According to GFN1-xTB (tight binding), WSe$_{2}$ [#186] (remark: doubtful: it relaxed to a cell whose proportions differ from the given one's by over 8%) has a total energy per atom referenced to the 2H (trigonal prismatic) polymorph of 2.32 meV atom⁻¹.